[r2SCAN] KBi2CuS4 (Cmc21): max. longitudinal piezo coefficient e = 2.10 C/m2, maximum longitudinal piezoelectric strain coefficient = 48.7 pC/N, largest piezoelectric shear constant d = 36.0 pC/N, magnitude of the hydrostatic piezoelectric strain constant = 61.7 pC/N, maximum longitudinal piezoelectric voltage coefficient = 115 mV m/N, largest electromechanical coupling k_t² = 27.3 %